First-principles data

Calculations on tetragonal InAl2NAs2 [No. 119] with DFT-r2SCAN yield a conventional cell volume (12 atoms) of 229.3 Å³.

With DFT-PBEsol, we obtain for InGaAl2Se6 [R3] a conventional cell volume (hexagonal axes) of 655.0 Å³ and a number of formula units Z of 3.

Calculations on monoclinic Pb3SSeTe [No. 12] with DFT-PBEsol yield a conventional cell volume (24 atoms) of 696.6 Å³.

Calculations on SrSiAsP [I212121] with HISS yield a conventional cell volume of 385.1 Å³, a number of atoms in the cell of 16 and a volume per atom of 24.07 Å³.

Calculations on rhombohedral MgCaO2 [No. 166] with PET-MAD-S 1.6+D3(BJ) (machine-learned potential) yield a conventional cell volume (hexagonal axes) of 135.6 Å³, a number of atoms in the cell of 12 and a volume per atom of 11.30 Å³.

With DFT-r2SCAN, we obtain for orthorhombic Sn2Sb2Se5 [No. 62] a conventional cell volume (36 atoms) of 1037 Å³ and a volume per atom of 28.81 Å³.

With DFT-HSE06, we obtain for tetragonal NbGeP [No. 129] a conventional cell volume (Z = 2) of 94.51 Å³.

Calculations on Zr3SbO8 [P1] with DFT-r2SCAN yield a conventional cell volume (48 atoms) of 606.7 Å³ and a volume per atom of 12.64 Å³.